C4H4N6S2 (space group C2/c, monoclinic) | r2SCAN+rVV10 | cell volume: 719.6 Å³ | number of atoms in the cell: 64
Fe2GaMn (space group Fm-3m, cubic) | PBE0 | cell volume (Z = 4): 222.7 Å³ | volume per atom: 13.92 Å³
GePb3Sc2 (space group Pm, monoclinic) | PET-OMat-S (machine-learned potential) | cell volume: 147.5 Å³ | number of atoms in the cell: 6 | volume per atom: 24.58 Å³
C2SiSn (space group P3m1, trigonal) | DFT-PBE | cell volume: 107.0 Å³ | number of formula units Z: 2
BaZrO3 (space group I4/mcm) | DFT-PBE | cell volume: 301.7 Å³ | number of atoms in the cell: 20
CaS2 (space group Pna2_1, orthorhombic) | DFT-r2SCAN | cell volume: 272.9 Å³ | number of formula units Z: 4
ZnSnO3 (space group C2/m) | rigid-ion Morse (force field) | cell volume: 242.4 Å³ | number of formula units Z: 4 | volume per atom: 12.12 Å³
Al3In4NSb6 (space group R3m, rhombohedral) | DFT-r2SCAN | cell volume (hexagonal axes, 42 atoms): 1252 Å³
Se2Te (space group C2, monoclinic) | optB86b-vdW (remark: doubtful: it relaxed to a cell whose proportions differ from the given one's by over 8%) | cell volume (6 atoms): 164.3 Å³ | volume per atom: 27.39 Å³
HfK3S3 (space group C2/m, monoclinic) | r2SCAN+rVV10 | cell volume (Z = 4): 831.9 Å³
AlAuGa2La (space group Imm2, orthorhombic) | DFT-r2SCAN | cell volume: 205.3 Å³ | number of formula units Z: 2 | volume per atom: 20.53 Å³
Co2CuGe3 (space group C2/m, monoclinic) | DFT-r2SCAN | cell volume (Z = 8): 649.4 Å³
CuTa2Sb3 (space group P-4m2) | WC | cell volume: 116.0 Å³ | number of atoms in the cell: 6
GaGeBi2 (space group Fm-3m) | SevenNet-l3i5 (machine-learned potential) | cell volume (16 atoms): 410.8 Å³
GeOTm (space group P6_3mc, hexagonal) | DFT-r2SCAN | cell volume (Z = 4): 202.8 Å³
NSTa (space group P2_1/c, monoclinic) | DFT (LDA) | cell volume (Z = 4): 156.9 Å³
MnCrCl4 (space group Fdd2) | r2SCAN+U+rVV10 | cell volume: 1059 Å³ | number of atoms in the cell: 48 | volume per atom: 22.07 Å³
P3SbSr2Zn2 (space group Imm2, orthorhombic) | DFT-r2SCAN | cell volume: 361.3 Å³ | number of atoms in the cell: 16 | volume per atom: 22.58 Å³
PdPt (space group P-6m2, hexagonal) | DFT-r2SCAN | cell volume (2 atoms): 30.32 Å³
C4Hf3O2S2Sn5 (space group Pm, monoclinic) | DFT-PBEsol | cell volume: 255.4 Å³ | number of formula units Z: 1
Co2CrIn Heusler alloy | DFT-r2SCAN | cell volume: 210.9 Å³ | number of atoms in the cell: 16 | volume per atom: 13.18 Å³
B2Co5Hf2Mn (space group P4/mbm, tetragonal) | DFT-r2SCAN | cell volume (Z = 2): 227.0 Å³
Al2MgMnO6 (space group R3, rhombohedral) | r2SCAN+U | cell volume (hexagonal axes): 270.0 Å³ | number of formula units Z: 3
SSe3TeZn5 (space group R3m, rhombohedral) | DFT (LDA) | cell volume (hexagonal axes, 30 atoms): 678.1 Å³